{"formula": "Pb3SnTe4", "sg": "P4/mmm", "xc": "GFN1-xTB (tight binding)", "unit cell volume (8 atoms) [Å³]": 231.3}
{"formula": "SnGe2Te3", "sg": "Immm", "xc": "DFT-PBE", "cell volume V [Å³]": 349.3, "number of atoms in the cell": 12, "volume per atom [Å³]": 29.11}
{"formula": "Ni3InAl2", "sg": "P4/mmm", "xc": "DFT-HSE06", "unit cell volume (Z = 1) [Å³]": 77.29}
{"formula": "Ba3ZnPu2O9", "sg": "P-3m1", "xc": "DFT-r2SCAN", "volume of the unit cell (15 atoms) [Å³]": 230.1}
{"formula": "Cs3Rb2CuSb2", "sg": "R-3m", "xc": "rev-vdW-DF2", "unit cell volume (hexagonal axes, Z = 3) [Å³]": 1029, "volume per atom [Å³]": 42.86}
{"formula": "Sc4InN5", "sg": "R-3m", "xc": "PET-OMAD-S (machine-learned potential)", "volume of the conventional unit cell (hexagonal axes) [Å³]": 342.8, "number of formula units Z": 3}
{"formula": "Ti3PtGe4", "sg": "Pm", "xc": "DFT-PBE", "conventional cell volume [Å³]": 133.7, "number of formula units Z": 1, "volume per atom [Å³]": 16.71}
{"formula": "rubidium stannate", "sg": "Cmcm", "xc": "DFT-r2SCAN", "unit-cell volume (24 atoms) [Å³]": 459.6, "volume per atom [Å³]": 19.15}
{"formula": "Sr5Pt2Au2", "sg": "Cmce", "xc": "DFT-r2SCAN", "unit cell volume (Z = 4) [Å³]": 1065}
{"formula": "Nb2TiSnS4Se4", "sg": "C2/m", "xc": "r²SCAN+rVV10", "cell volume (Z = 2) [Å³]": 519.8}
{"formula": "ZrTiO4", "sg": "P2/c", "xc": "MACE-MPA-0 (machine-learned potential)", "conventional cell volume [Å³]": 160.6, "number of atoms in the cell": 12, "volume per atom [Å³]": 13.38}
{"formula": "B20 RhSi", "sg": "P213", "xc": "DFT-r2SCAN", "cell volume [Å³]": 102.6, "number of atoms in the cell": 8}
{"formula": "Y2FePuO8", "sg": "Cmmm", "xc": "r²SCAN+U", "volume of the unit cell (24 atoms) [Å³]": 326.6}
{"formula": "Y2Sc2Ge2N", "sg": "I4/mmm", "xc": "DFT-r2SCAN", "volume of the conventional unit cell (Z = 2) [Å³]": 280.3}
{"formula": "Mg2Au3Sb", "sg": "P-3m1", "xc": "PET-MAD-S 1.6 (machine-learned potential)", "unit cell volume [Å³]": 116.3, "number of formula units Z": 1}
{"formula": "Sr2VN3", "sg": "C2/c", "xc": "r²SCAN+rVV10", "unit cell volume [Å³]": 760.8, "number of atoms in the cell": 48}
{"formula": "Si6H12N3OP", "sg": "R3m", "xc": "MACE-MPA-0+D3(BJ) (machine-learned potential)", "remark": "doubtful: it relaxed to a cell whose proportions differ from the given one's by over 8%", "unit cell volume (hexagonal axes, 69 atoms) [Å³]": 808.7}
{"formula": "La2CuOsSi6", "sg": "Amm2", "xc": "DFT-HSE06", "volume of the conventional unit cell (Z = 2) [Å³]": 358.2}
{"formula": "Gd2Au2In", "sg": "P4/mbm", "xc": "DFT-PBEsol", "volume of the unit cell [Å³]": 232.7, "number of formula units Z": 2, "volume per atom [Å³]": 23.27}
{"formula": "Ba2InNbO6", "sg": "Amm2", "xc": "SevenNet-0 (machine-learned potential)", "volume of the conventional unit cell [Å³]": 305.7, "number of atoms in the cell": 20, "volume per atom [Å³]": 15.28}
{"formula": "CoPdPt", "sg": "Cmcm", "xc": "DFT-r2SCAN", "unit cell volume (12 atoms) [Å³]": 166.4, "volume per atom [Å³]": 13.87}
{"formula": "trigonal tellurium", "xc": "DFT-PBE", "cell volume V (3 atoms) [Å³]": 103.9, "volume per atom [Å³]": 34.62}
{"formula": "In2GaAlO6", "sg": "Cm", "xc": "DFT (LDA)", "unit cell volume (20 atoms) [Å³]": 228.7}
{"formula": "Pd3AgCu2Sn2", "sg": "Pm", "xc": "WC", "volume of the unit cell [Å³]": 125.4, "number of atoms in the cell": 8}